{"compound": "Re2Al", "space_group": "I4/mmm, no. 139", "method": "rSCAN", "volume of the conventional unit cell [Å³]": 85.07, "number of formula units Z": 2}
{"compound": "TaRu3AlZn", "space_group": "I4/mmm, no. 139", "method": "MS0", "volume of the conventional unit cell [Å³]": 337.5, "number of atoms in the cell": 24}
{"compound": "La6CdInC2", "space_group": "P4/mmm, no. 123", "method": "SevenNet-0 (machine-learned potential)", "volume of the conventional unit cell [Å³]": 287.9, "number of atoms in the cell": 10}
{"compound": "BaLaTa2N5", "space_group": "P4/mmm, no. 123", "method": "r2SCAN", "volume of the conventional unit cell [Å³]": 132.8, "number of formula units Z": 1, "volume per atom [Å³]": 14.76}